DFT results

compound & space group & functional & magnetization M [Bohr magnetons per atom] \\
\hline
YCu2 & #74 & PBE & 0.00 \\
Ni3In2 & #62 & r2SCAN & 0.00 \\
TlTaO3 & Pm-3m & r2SCAN & 0.00 \\
Cs2Po & #225 & r2SCAN+rVV10 & 0.00 \\
Cs2CdSiO4 & #82 & r2SCAN & 0.00 \\
EuSi(PO4)2 & #147 & HSE06 & 0.58 \\
K5Ni2O6 & Immm & r2SCAN & 0.23 \\
LiCaAl2 & R-3m & r2SCAN & 0.00 \\
LiBO2 & C2 & r2SCANh & 0.00 \\
LuAuO2 & #166 & r2SCAN & 0.00 \\
ZnAu2SiO4 & #134 & r2SCAN & 0.00 \\
Be2Al2S5 & #5 & r2SCAN & 0.00 \\